Calculated properties

Crystal  Symmetry  System  Theory  Lattice component of thermal conductivity (κl) [W/m·K]  Phonon thermal conductivity of the isotopically pure crystal [W/m·K]  Phonon thermal conductivity κph in grains of size 100 nm [W/m·K]  Thermal diffusivity α (lattice only) [mm²/s]  ρc_v [MJ/(m³ K)]  Anharmonic linewidth/frequency (heat-capacity-weighted, %)
magnesium rhodium iridium oxide Mg₂RhIrO₆  R3  temp. 300 K  r²SCAN  11  12  6.5  3.8  2.99  1.3
SbSiSe₃  R3̄  temp. 300 K  r2SCAN+rVV10  1.7  1.8  1.3  1.2  1.45  4.0